Simulation summary

Fr₂MnPo₂ (space group Ibam, #72) / r2SCAN+rVV10 / net moment 0.00 μB per atom
V₅Ni₄Pt (space group P4/mmm, #123) / r²SCAN / net moment 0.00 μB per atom
Sr₁₅PdSn₈O₃₂ (space group Pm, #6) / r²SCAN / net moment 0.00 μB per atom
Sr3CrTi2O9 (space group P-3m1) / r²SCAN / net moment 0.00 μB per atom
KLi₆IrO₆ (space group R-3m, #166) / r²SCAN / net moment 0.00 μB per atom
SrFe₂Se₆ (space group P-31m, #162) / r²SCAN / net moment 0.56 μB per atom
Y₈C₃O (space group R-3m, #166) / rev-vdW-DF2 / net moment 0.00 μB per atom
CaCo₂O₆ (space group P-31m, #162), +2.25% uniaxial deformation along [11-20] / TM / net moment 0.44 μB per atom
CuGeO₃ (copper metagermanate) (space group Cc, #9) / r2SCAN+U (remark: the magnetic order is undecided) / net moment 0.20 μB per atom
Ba3ScUS6 (space group R-3c) / r2SCAN+rVV10 / net moment 0.27 μB per atom
TaFe₂Ni₂Zn (space group Imm2, #44), superlattice with 1/1 periodicity / HISS / net moment 1.08 μB per atom
Mg2B2O5 (space group P-1) / HSE / net moment 0.00 μB per atom
Sc2MoCr (space group P4mm) / r²SCAN / net moment 0.00 μB per atom
Pb8Zr7TiO24 (space group Pm-3m) / r2SCANh / net moment 0.00 μB per atom
Ca₂CoWO₆ (space group P2₁/c, #14), FM state / SOGGA / net moment 0.30 μB per atom
Ag2NiF4 (space group Pbam) / r²SCAN / net moment 0.00 μB per atom
NaCa₂PuO₆ (space group P2₁/c, #14) / r²SCAN / net moment 0.10 μB per atom
LiNiPO4 (space group Pnma) / vdW-DF-cx (remark: in its own antiferromagnetic order) / net moment 0.00 μB per atom
Sc₃Hf₃FeAs₂ (space group P-62m, #189) / r²SCAN / net moment 0.36 μB per atom
C₂₆H₂₄CoN₁₀O₄S₄ (space group P-1, #2) / r2SCAN+rVV10 / net moment 0.04 μB per atom
Rb₃Cd₂FeCl₉ (space group C2/m, #12) / r2SCAN+U+rVV10 / net moment 0.00 μB per atom
CuReO₄ (copper(I) perrhenate) (space group Cmcm, #63) / r²SCAN / net moment 0.00 μB per atom
YbCu2Mo3O12 (space group P21/m) / r2SCAN+U / net moment 0.11 μB per atom
Zr3Sb2N2 (space group R-3m) / r²SCAN / net moment 0.00 μB per atom
Au₃Ga₂ (space group P4₁32, #213) / r²SCAN / net moment 0.00 μB per atom
TiCo4Ge3 (space group I4/mmm) / SOGGA / net moment 0.32 μB per atom
RuCo₅Ni(11-20) (space group R3m, #160), t_film = 6.3 Å / GGA-PBEsol / net moment 1.31 μB per atom
CaNpZrO6 (space group P-31c) / r2SCAN+U / net moment 0.11 μB per atom
Fr2NbI2Br4 (space group I4/mmm) / r2SCAN+rVV10 / net moment 0.11 μB per atom
FeTaO₄ (iron orthotantalate) (space group Pna2₁, #33) / r2SCAN+U / net moment 0.00 μB per atom
La₈GaGe₂ (space group C2/m, #12) / r²SCAN / net moment 0.23 μB per atom
LaNi5As2 (space group Immm) / r²SCAN / net moment 0.20 μB per atom